Calculated properties

When FeSi2 (iron silicide) (#69) is calculated with hybrid DFT (HSE06), the magnetic moment is 0.00 μB per formula unit. When CsDyO2 (P63/mmc) is calculated with DFT (r2SCAN) (remark: 4f moments left out), the total magnetic moment per formula unit is 0.00 μB. When the Zr-Al-Fe-Co compound ZrAlFe3Co (#160) is calculated with DFT (PBEsol) (remark: not the ground state), the magnetic moment is 0.00 μB/formula unit. We ran HSEsol on RbKS (rubidium potassium sulfide) (#62) and found that its net magnetic moment per formula unit is 0.00 μB. When SmMgTl (P-62m) is calculated with DFT (PBE) (remark: 4f moments left out), the net magnetic moment per formula unit is 0.00 μB. When Y6CoBr10 (yttrium cobalt bromide) (#2) is calculated with DFT (r2SCAN) (remark: other calculations of this phase find no net moment), the total spin moment is 1.00 μB per formula unit. When Rb2CuCl4 (rubidium copper chloride) (#64) is calculated with vdW-DF3-opt2 (remark: in its own antiferromagnetic order), the magnetic moment is 0.00 μB per formula unit. When GdPd2Al3 (P6/mmm) is calculated with DFT (r2SCAN) (remark: the magnetic order is undecided), the magnetic moment per formula unit is 0.00 μB. We ran DFT (r2SCAN) on Zr2Ti2In (I4/mmm) and found that its net moment is 0.00 μB/formula unit. We ran hybrid DFT (HSE06) on Hg8Cd7NiO16 (mercury cadmium nickel oxide) (#12) and found that its net moment is 2.00 μB/formula unit. We ran DFT (r2SCAN) on MgZnSi (magnesium zinc silicide) (#194) and found that its total magnetic moment per formula unit is 0.00 μB. We ran DFT (PBEsol) on the Zr-Cu-Pd-Al compound Zr4CuPd3Al4 (#10) (remark: another spin order may be lower) and found that its net magnetic moment is 1.60 μB per formula unit. We ran hybrid DFT (HSE06) on Ba3SrIr2O9 (P-3m1) and found that its net moment is 4.00 μB per formula unit. When Co3Rh (P63/mmc) is calculated with DFT (PBE), the net moment is 6.0 μB/formula unit. We ran DFT (PBEsol) on HfNi12Ga3 (P4/mmm) and found that its magnetic moment per formula unit is 0.00 μB. When the Ac-Pd-Bi compound AcPdBi (#194) is calculated with DFT (r2SCAN), the magnetic moment is 0.00 μB/formula unit. We ran DFT (r2SCAN) on the Pt-Be-Zn compound Pt4BeZn3 (#123) and found that its total spin moment is 0.00 μB per formula unit. We ran DFT (r2SCAN) on SrSiB2O6 (#72) and found that its magnetic moment per formula unit is 0.00 μB. We ran DFT (r2SCAN) on MgIrO4 (magnesium iridium oxide) (#13) and found that its total magnetic moment is 0.00 μB per formula unit. When MnPtTe2 (manganese platinum telluride) (#164) is calculated with DFT (PBE) (remark: another spin order may be lower), the net moment is 3.70 μB/formula unit. We ran r²SCAN+D4 on Ag4SO4 (#82) and found that its net moment is 0.00 μB per formula unit. When the V-Pd-Pt compound V2PdPt (#65) is calculated with DFT (r2SCAN), the magnetic moment per formula unit is 0.00 μB. We ran r²SCANh on Sr6N3H2Br (#164) and found that its magnetic moment per formula unit is 0.00 μB. We ran r²SCAN+rVV10 on AgSbTe2 (R-3m) and found that its net magnetic moment per formula unit is 0.00 μB. When ZnFeSn2O6 (zinc iron tin oxide) (#1) is calculated with r²SCAN+U, the magnetic moment is 0.00 μB per formula unit. When the Fe-Pt compound FePt3 (#139) is calculated with HSEsol, the net moment is 4.70 μB per formula unit. When CaYRu2B4 (calcium yttrium ruthenium boride) (#31) is calculated with DFT (r2SCAN), the total magnetic moment is 0.00 μB/formula unit. We ran DFT-LDA on VMoO5 (vanadium molybdenum oxide) (#85) (remark: other calculations of this phase find no net moment) and found that its net magnetic moment per formula unit is 0.69 μB. When CsMoBr6 (cesium molybdenum bromide) (#166) is calculated with DFT (r2SCAN), the magnetic moment is 1.00 μB/formula unit. When Zn2AsN3 (#36) is calculated with DFT (r2SCAN), the net moment is 0.00 μB per formula unit. We ran hybrid DFT (HSE06) on Ba2CuNiO4 (C2/m) (remark: another spin order may be lower) and found that its net magnetic moment is 1.00 μB per formula unit. We ran r²SCAN+rVV10 on TiK2OF4 (#62) and found that its magnetic moment per formula unit is 0.00 μB.